Calculated properties

When Ca3BiN [P6_3/mmc, No. 194] (for T = 300 K) is calculated with r2SCAN+rVV10, the frequency at which the normalised accumulated lattice thermal conductivity for 100 nm crystallites reaches 50% is 101 1/cm and the frequency at which the normalised accumulated lattice thermal conductivity for 100 nm crystallites reaches 90% is 248 1/cm.
When RbNa2Au3As2 [R-3m, No. 166] (for T = 300 K) is calculated with r2SCAN+rVV10, the frequency at which the normalised accumulated lattice thermal conductivity for 100 nm crystallites reaches 50% is 29 1/cm and the frequency at which the normalised accumulated lattice thermal conductivity for 100 nm crystallites reaches 90% is 97 1/cm.
We ran r2SCAN meta-GGA on LiGaRh4O8 [F-43m, No. 216] (for T = 300 K) and found that its frequency at which the normalised accumulated lattice thermal conductivity for 100 nm crystallites reaches 50% is 106 1/cm and its frequency at which the normalised accumulated lattice thermal conductivity for 100 nm crystallites reaches 90% is 232 1/cm.
We ran r2SCAN meta-GGA on Ba2MgIrO6 [Fm-3m, No. 225] (for T = 600 K) and found that its frequency at which the normalised accumulated lattice thermal conductivity for 100 nm crystallites reaches 50% is 80 1/cm and its frequency at which the normalised accumulated lattice thermal conductivity for 100 nm crystallites reaches 90% is 200 1/cm.
We ran r2SCAN+rVV10 on BiIn2Te4 [P4/nnc, No. 126] (for T = 300 K) and found that its frequency at which the normalised accumulated lattice thermal conductivity for 100 nm crystallites reaches 50% is 27 1/cm and its frequency at which the normalised accumulated lattice thermal conductivity for 100 nm crystallites reaches 90% is 112 1/cm.
When CuInSnSe4 [I-4, No. 82] (for T = 600 K) is calculated with r2SCAN+rVV10, the frequency at which the normalised accumulated lattice thermal conductivity for 100 nm crystallites reaches 50% is 36 1/cm and the frequency at which the normalised accumulated lattice thermal conductivity for 100 nm crystallites reaches 90% is 61 1/cm.
When CsSnSe3 [P-1, No. 2] (for T = 300 K) is calculated with r2SCAN+rVV10, the frequency at which the normalised accumulated lattice thermal conductivity for 100 nm crystallites reaches 50% is 27 1/cm and the frequency at which the normalised accumulated lattice thermal conductivity for 100 nm crystallites reaches 90% is 118 1/cm.
We ran r2SCAN meta-GGA on Sr6Sc2Al4O15 [C2] (at 300 K) and found that its frequency at which the normalised accumulated lattice thermal conductivity for 100 nm crystallites reaches 50% is 58 1/cm and its frequency at which the normalised accumulated lattice thermal conductivity for 100 nm crystallites reaches 90% is 351 1/cm.
We ran r2SCAN meta-GGA on BiZnInS4 [Imma, No. 74] (for T = 300 K) and found that its frequency at which the normalised accumulated lattice thermal conductivity for 100 nm crystallites reaches 50% is 40 1/cm and its frequency at which the normalised accumulated lattice thermal conductivity for 100 nm crystallites reaches 90% is 125 1/cm.
When Zn2MnO4 [P4_322, No. 95] (for T = 300 K) is calculated with r2SCAN+U, the frequency at which the normalised accumulated lattice thermal conductivity for 100 nm crystallites reaches 50% is 73 1/cm and the frequency at which the normalised accumulated lattice thermal conductivity for 100 nm crystallites reaches 90% is 176 1/cm.
We ran r2SCAN meta-GGA on Ag2ScInS4 [I-4] (at 300 K) and found that its frequency at which the normalised accumulated lattice thermal conductivity for 100 nm crystallites reaches 50% is 25 1/cm and its frequency at which the normalised accumulated lattice thermal conductivity for 100 nm crystallites reaches 90% is 97 1/cm.
We ran r2SCAN+rVV10 on Sr3AsP [P21/c] (at 300 K) and found that its frequency at which the normalised accumulated lattice thermal conductivity for 100 nm crystallites reaches 50% is 45 1/cm and its frequency at which the normalised accumulated lattice thermal conductivity for 100 nm crystallites reaches 90% is 137 1/cm.